DFT results

Formula; Functional; Remark; Result
glassy Ge0.34As0.32Te0.34; r²SCAN+rVV10; "a learned potential made the glass; this method failed its lab check; its conductivities tend to be low"; Allen-Feldman thermal conductivity (600 K) 0.158 W/(m K)
glassy Ta0.52Ge0.48O2.26; r²SCAN+rVV10; "a learned potential made the glass; this method failed its lab check; its conductivities tend to be low"; Allen-Feldman thermal conductivity (600 K) 0.688 W/(m K)
glassy Ga0.76Zn0.24O1.38; r²SCAN+rVV10; "a learned potential made the glass; this method failed its lab check; its conductivities tend to be low"; Allen-Feldman thermal conductivity (600 K) 0.930 W/(m K)
glassy Si0.79K0.21O1.685; r²SCAN+rVV10; "a learned potential made the glass; this method failed its lab check; its conductivities tend to be low"; "Allen-Feldman thermal conductivity (100 K) 0.409 W/(m K); Allen-Feldman thermal conductivity (150 K) 0.556 W/(m K); Allen-Feldman thermal conductivity (200 K) 0.659 W/(m K); Allen-Feldman thermal conductivity (250 K) 0.733 W/(m K); Allen-Feldman thermal conductivity (400 K) 0.867 W/(m K); Allen-Feldman thermal conductivity (500 K) 0.916 W/(m K)"
amorphous Hf30Nb27Ti23La20 oxide; r²SCAN+rVV10; "a learned potential made the glass; this method failed its lab check; its conductivities tend to be low"; Allen-Feldman thermal conductivity (600 K) 0.922 W/(m K)
glassy Ge0.33Te0.67; r²SCAN+rVV10; "a learned potential made the glass; this method failed its lab check; its conductivities tend to be low"; "Allen-Feldman thermal conductivity (100 K) 0.131 W/(m K); Allen-Feldman thermal conductivity (150 K) 0.136 W/(m K); Allen-Feldman thermal conductivity (200 K) 0.138 W/(m K); Allen-Feldman thermal conductivity (250 K) 0.139 W/(m K); Allen-Feldman thermal conductivity (400 K) 0.140 W/(m K); Allen-Feldman thermal conductivity (500 K) 0.140 W/(m K)"
glassy In0.53Ga0.21Zn0.16Sn0.1O1.47; r²SCAN+rVV10; "a learned potential made the glass; this method failed its lab check; its conductivities tend to be low"; Allen-Feldman thermal conductivity (600 K) 0.905 W/(m K)
amorphous Hf74Mg19Al7 oxynitride with 48% N; r²SCAN+rVV10; "a learned potential made the glass; this method failed its lab check; its conductivities tend to be low"; Allen-Feldman thermal conductivity (600 K) 0.915 W/(m K)